{"compound": "AlB2-type TaB2", "space_group": "P6/mmm", "method": "DFT-PBEsol", "electron MFP at 300 K [nm]": 6.641}
{"compound": "NaIn", "space_group": "Fd-3m", "method": "DFT-PBEsol", "electron MFP at 300 K [nm]": 11.89}